DFT results

| Compound | Symmetry | Theory | Remark | Result |
|---|---|---|---|---|
| half-Heusler TiIrAs | F-43m, #216 | PET-OMat-S (machine-learned potential) | - | unit cell volume (Z = 4) 210.8 Å³ |
| Mg2SnGeP4 | I-4, #82 | r²SCAN | - | unit cell volume 376.3 Å³; number of formula units Z 2; volume per atom 23.52 Å³ |
| MgAl2Se4 | I-42m, #121 | GGA-PBEsol | - | unit-cell volume (14 atoms) 346.2 Å³ |
| Ta2Ru5SnB2 | P4/mbm, #127 | r²SCAN | - | unit cell volume 266.2 Å³; number of formula units Z 2 |
| BiFe3F12 | Im-3m, #229 | PBE+U | - | unit cell volume (32 atoms) 545.0 Å³; volume per atom 17.03 Å³ |
| Sc3Ru2Au | P4/mmm, #123 | r²SCAN | - | cell volume V (6 atoms) 103.2 Å³; volume per atom 17.21 Å³ |
| V3Pd4 | P6/mmm, #191 | r²SCAN+SOC | - | unit cell volume 98.48 Å³; number of formula units Z 1; volume per atom 14.07 Å³ |
| C3H6N8 | P-1, #2 | rVV10 | doubtful: the cell isn't fully relaxed | unit cell volume (Z = 2) 287.7 Å³ |